First-principles data

According to PBEsol, Sm2O2Te (space group I4/mmm) has a DOS near EF (about ±0.2 eV) of 3.036 states/eV per atom, a spin polarization near the Fermi level of 96.43 % and a highest spin magnetic moment among all atomic sites of 5.116 μ_B.

According to r2SCAN, Ba2SrP2O8 (space group R-3m) has an E_form of -3.1 eV atom⁻¹.

According to BLYP, CaGeN2 (space group R-3m) (remark: doubtful: the cell is unstable against strain in DFT) has a C44 of 6.39 GPa and a νH of 0.357.

According to PBEsol, ordered Cd0.5Zn0.5S (space group P3m1) (remark: doubtful: the k-mesh, or the interpolation on it, may be too coarse) has a static dielectric constant κ of 9.